Computed values

We ran r2SCAN+rVV10 on Cd2Sn2SbP3 [C2] and found that its n-type DOS effective mass is 0.055 m_e, its N_c at 300 K is 3.2e+17 per cm³, its energy offset of the second conduction band from the first is 1.07 eV, its effective mass of a hole (m*_h) is 0.38 m_e, its hole DOS mass m_dh is 0.48 m_e and its effective valence band density of states (300 K) is 8.2e+18 per cm³.

When CoRu3 [P-6m2] (600 K) is calculated with r²SCAN (remark: metallic, and in good metals electrons carry most of the heat; by PBEsol, their part is 75 W/(m K) at 300 K; the lattice part leaves out scattering by electrons, so may be too high), the κ_L is 7.9 W/m·K, the phonon thermal conductivity of the isotopically pure crystal is 8.7 W/m·K, the lattice thermal conductivity κ_L for 100 nm grains is 6.9 W/m·K, the thermal diffusivity α (lattice only) is 2.5 mm²/s, the heat capacity at constant volume (C_v) is 3.14 MJ/(m³ K) and the heat-capacity-weighted mean anharmonic linewidth relative to frequency (%) is 1.2.